Calculated properties

1. Ta2HfNbC2 in P-1: DFT-HSE06 conventional cell volume 172.6 Å³, number of atoms in the cell 12, volume per atom 14.38 Å³
2. Mo3Cr2TiN6 in P-31m: MACE-MPA-0 (machine-learned potential) conventional cell volume (Z = 1) 113.4 Å³